Simulation summary

HSE06 hybrid DFT predicts that a Li atom occupying a Si lattice site (Li_Si) in α-silicon nitride (P31c, no. 159) (6c lattice site at (0.08, 0.51, 0) in reduced coordinates) has an acceptor ionization energy (-1/0) of 0.99 eV, an E_c − ε(-1/0) of 5.15 eV, an ε(-3/-1) − E_v of 2.70 eV and an E_c − ε(-3/-1) of 3.44 eV.
r2SCAN with HSE06 band edges gives Te vacancy in Sc6TeO12 (R-3) (in the growth that favours it most) (remark: further charges may be stable) a formation energy with the Fermi level at midgap of 8.09 eV.
r2SCAN meta-GGA gives Mg3Pd2PtIn3 intermetallic (P-62m, no. 189) a distance between the nearest magnesium and platinum atoms of 2.66 Å, a distance between the nearest magnesium and palladium atoms of 2.78 Å and a distance between the nearest platinum and indium atoms of 2.88 Å.
r2SCAN meta-GGA gives Sr5Si3H (I4/mcm, no. 140) a ρλ figure of merit along the worst transport axis of 106 ×10⁻¹⁶ Ω m² and a transport spin polarisation of -83 %.
BEEF-vdW gives a B atom occupying a N lattice site (B_N) in barium cobalt silver nitride Ba2CoAgN (P4/mmm, no. 123) (substituted fraction x = 1/6) (remark: doubtful: it includes the strain energy of another functional's geometry) an energy of substitution of 2.35 eV.
r2SCAN meta-GGA predicts that Hf4Co5Zn intermetallic (P4/mmm, no. 123) has a Drude plasma frequency of 3.16 eV, an rms electron group velocity at E_F of 3.36 ×10⁵ m/s, a resistivity–mean free path product (ρλ) of 19.0 ×10⁻¹⁶ Ω m², a minimum plasma frequency of 1.65 eV, a Drude plasma energy (maximum over directions) of 3.69 eV and a product of resistivity and electron mean free path along the most favourable axis of 14.4 ×10⁻¹⁶ Ω m².
r2SCAN meta-GGA gives Sc2Pd5Au5 intermetallic (C2/m, no. 12) a 3d-projected electron count per Sc site in the occupied bands of 1.7, a band center ε_3d − E_F of occupied Sc states of -3.12 eV, a 4d-projected electron count per Pd site in the occupied bands of 9.4, a band center ε_4d − E_F of occupied Pd states of -2.82 eV, a 5d-projected electron count per Au site in the occupied bands of 9.7 and a band center ε_5d − E_F of occupied Au states of -4.71 eV.
r2SCAN meta-GGA gives the cerium protactinium uranium nitride Ce4Pa3UN8 (R-3m, no. 166) a ΔH_f of -1.75 eV per atom.
rVV10 predicts that the tantalum tungsten vanadium sulfide TaWV2S8 (Pmm2, no. 25) (+2.4% (010) biaxial strain) has a lowest optical-branch frequency at the BZ center (negative for an imaginary mode) of 22.38 cm^-1.
r2SCAN meta-GGA predicts that the 193Ir Mössbauer effect in FeCo5Ir6 intermetallic (P2/m, no. 10) has an average isomer shift relative to Ir metal of 0.55 mm/s.
r2SCAN meta-GGA predicts that Cs2HgCd2Te3S (C2, no. 5) (non-spin-polarized) has a mean atomic volume of 37.6 Å3/atom.
r2SCAN meta-GGA gives the (11-21) face of LaPdTl intermetallic (P-62m, no. 189) (top layer PdTl, then La and, on the other side, top layer 2 Pd, then 2 La) a mean E_surf of 0.89 J/m2 and an isotropic part of the mean tensile surface stress of 1.1 N/m.
r2SCAN+U predicts that FeTiF6 (P-1) has an average on-site force constant of Fe of 183 N/m, an average on-site force constant of Ti of 486 N/m and an average on-site force constant of F of 128 N/m.
DFT (PBEsol) gives MgCd4Te3S2 (Cm, no. 8) a ΔH_f of -0.57 eV per atom.
r2SCAN+rVV10 gives Tl9YTe6 (I4/m) a formation energy relative to the convex hull of 0.0 meV/atom, a cohesive energy of the solid of 3.11 eV per atom, a crystal density of 8.64 g/cm³ and a DFT+SOC formation energy of -0.514 eV per atom.
HSE06 hybrid DFT predicts that CoGeO3 (cobalt metagermanate) (C2/c, no. 15) has a calculated bandgap energy of 2.93 eV.
r2SCAN meta-GGA predicts that the magnesium indium nitride Mg2InN (R-3m, no. 166) has an average Bader volume of Mg of 6.0 Å³, an average Bader volume of In of 34.8 Å³ and an average Bader volume of N of 21.1 Å³.
r2SCAN meta-GGA gives palmierite-type barium orthovanadate a Ba RMS displacement per axis at 0 K of 0.040 Å, a V RMS displacement per axis at 0 K of 0.039 Å and an O RMS displacement per axis at 0 K of 0.068 Å.
HSE06 hybrid DFT predicts that the potassium yttrium silver sulfide KY2AgS4 (Cmcm, no. 63) has a calculated minimum direct band gap of 2.35 eV and a calculated SOC-corrected band gap of 2.25 eV.
r2SCAN+rVV10 gives the 237Np Mössbauer effect in sodium scandium neptunium telluride Na2ScNpTe4 (P2/m, no. 10) a chemical isomer shift of neptunium with respect to NpAl2 of 23 mm/s.
r2SCAN+rVV10 predicts that C (0001) [P6_3/mmc] deposited on TaAs (001) [I4_1md] has a shortest distance across the interface of 2.28 Å and a contact potential difference Φ(C) − Φ(TaAs) of -0.17 eV.
r2SCAN meta-GGA gives TiPtZn intermetallic (P6_3/mmc, no. 194) (remark: The state that began with all its spins parallel has lost its moments, and lies 16 meV per spin above this order in r2SCAN, which is far more than parallel spins do in the model. So its spins don't follow the model, and none of these values can be relied on) a Curie-Weiss temperature θ_CW of 60 K.
r2SCAN and r2SCAN+rVV10 predicts that antifluorite Rb2S (Fm-3m) has a highest infrared-active longitudinal optical mode frequency of 212 cm^-1.
DFT (PBEsol) gives Ni2PtAg3Bi6 intermetallic (R-3, no. 148) (-1% (0001) biaxial strain) a mean atomic volume of 22.4 Å3/atom.
DFT (PBEsol) gives filled β-cristobalite-type CsTaN2 a single-crystal elastic constant C44 of 43.90 GPa, a ν_VRH of 0.365, a longitudinal sound velocity v_l (polycrystalline) of 4.843 km/s, a transverse wave speed c_T in a polycrystalline solid of 2.232 km/s and a Debye temperature derived from elastic moduli of 267.7 K.
Measurements on unstrained BaMoO4 (tetragonal, I41/a) find a = 5.608, c = 12.702 Å (solid-state reaction at 900 C for 15 h, powder XRD) and a density of 5.01 g/cm³ (298 K). HSE06 hybrid DFT gives scheelite-type barium molybdate (uniaxial [100] strain of +3%) a c-axis lattice parameter of 12.68 Å, a crystal density of 4.848 g/cm³, an average nearest-neighbor distance of 1.924 Å, a minimum first-shell coordination distance d_min of Ba of 2.735 Å, a maximum distance from Ba to its first-shell neighbors of 2.835 Å and a mean transverse strain ε_trans of -1.073 %.
r2SCAN meta-GGA gives the indium tantalum oxide InTaO3 (C2/m, no. 12) a highest infrared-active longitudinal optical mode frequency of 918 cm^-1.
r2SCAN meta-GGA predicts that CaAuIn intermetallic (P6_3/mmc, no. 194) has a L* value of 81, an a* coordinate in CIELAB color space of -2, a CIELAB b* of 2 and a CIELAB chroma C* of 3.
r2SCAN meta-GGA gives NbV2Rh3 intermetallic (P4/mmm, no. 123) an orbital-resolved DOS at E_F for Nb 4d (eV⁻¹ per Nb atom) of 0.74, an orbital-resolved DOS at E_F for V 3d (eV⁻¹ per V atom) of 1.07 and an orbital-resolved DOS at E_F for Rh 4d (eV⁻¹ per Rh atom) of 0.34.
r2SCAN + spin-orbit coupling gives SrSnTeSe (Pmm2, no. 25) a valence-band spin splitting Δ_v of 15 meV, a valence-band spin-splitting strength α_v of 0.54 eV Å and a conduction band spin-splitting energy of 190 meV.
r2SCAN+rVV10 gives C16H12N2NiO5 (P-1, no. 2) a magnetization M of 0.00 μ_B/atom.
r2SCAN meta-GGA gives MnAu2 intermetallic (I4/mmm, no. 139) an average vacancy-set energy of 1.03 eV.